We ran DFT-r2SCAN on tetragonal intermetallic Rh$_8$Co (I4/mmm) (remark: not the ground state; doubtful) and found that its total spin moment per formula unit is 2.57 μB.
When trigonal HfV$_2$S$_4$Se$_2$ (P-3m1) is calculated with r2SCAN+D3(BJ) (remark: another spin order may be lower), the total spin moment per formula unit is 2.09 μB.
When beta-BaCu$_2$S$_2$ is calculated with r2SCAN+rVV10, the total spin moment per formula unit is 0.00 μB.
When rhombohedral Hf$_2$TiCS$_2$ (R-3m) is calculated with DFT-r2SCAN (remark: the magnetic order is undecided), the total spin moment per formula unit is 0.00 μB.
We ran r2SCAN+U on K2SrV4O12 (P4/nbm) and found that its total spin moment per formula unit is 0.00 μB.
We ran r2SCAN+rVV10 on AgInGeS4 (I-4) and found that its total spin moment per formula unit is 0.00 μB.
We ran r2SCAN+rVV10 on Ca2LaRuO6 (P-1) (remark: other calculations of this phase find no net moment) and found that its total spin moment per formula unit is 3.0 μB.
When monoclinic ruthenium phosphide RuP$_4$ (C2/c) is calculated with DFT-r2SCAN, the total spin moment per formula unit is 0.00 μB.
When monoclinic SnGeCl$_2$F$_4$ (Cm) is calculated with optB86b-vdW, the total spin moment per formula unit is 0.00 μB.
We ran DFT-r2SCAN on orthorhombic cadmium beryllium sulfide CdBeS$_2$ (Pna2$_1$) and found that its total spin moment per formula unit is 0.00 μB.
We ran DFT-r2SCAN on monoclinic Ge$_2$MoN$_4$ (P2$_1$/m) and found that its total spin moment per formula unit is 0.00 μB.
We ran DFT-r2SCAN on hexagonal V$_4$CP$_3$ (P6$_3$/mmc) and found that its total spin moment per formula unit is 0.00 μB.